First-principles data

HfRh3B in #221 / r2SCAN / unit-cell volume 68.75 Å³ / number of formula units Z 1 / volume per atom 13.75 Å³
chlorargyrite (silver chloride) / PET-OMat-S (machine-learned potential) / unit-cell volume 175.9 Å³ / number of atoms in the cell 8
MoRu2RhAl2 in #99 / PET-OMat-S (machine-learned potential) / unit-cell volume (Z = 1) 83.77 Å³
YTiIrZn in #216 / PBEsol+SOC / unit-cell volume 280.8 Å³ / number of atoms in the cell 16
TlCdInI2Br4 in #5 / PBEsol / unit-cell volume 643.2 Å³ / number of formula units Z 2
ScHf2ZrN4 in #123 / r2SCAN / unit-cell volume 92.88 Å³ / number of formula units Z 1
In3Ga2AlP6 in #115 / GFN1-xTB (tight binding) / unit-cell volume (Z = 1) 286.8 Å³
V4Mn in #166 / PBEsol / unit-cell volume (hexagonal axes, Z = 3) 185.3 Å³
epsilon-niobium nitride / TM / unit-cell volume (8 atoms) 86.09 Å³
ordered Zr0.5Hf0.5Zn2 in #216 / PBEsol / unit-cell volume 382.1 Å³ / number of atoms in the cell 24
K in Fm-3m / PBEsol / unit-cell volume 283.7 Å³ / number of atoms in the cell 4
ZrHf2SiO8 in #3 / CHGNet 0.3.0 (machine-learned potential) / unit-cell volume 135.4 Å³ / number of formula units Z 1